At the MS1 level, Ca<sub>3</sub>FeN<sub>3</sub> (space group Cmcm) (remark: other calculations of this phase find no net moment) shows a magnetic moment per formula unit of 3.00 μB.